[r²SCAN with independent particles and HSE06's gap, at long wavelengths] Dy3InSe6 (Pnnm), gap: HSE06, wavelength: 589, thickness: 500: zero-frequency IPA refractive index n(0) = 2.92, Δn(ω→0) in the IPA = 0.122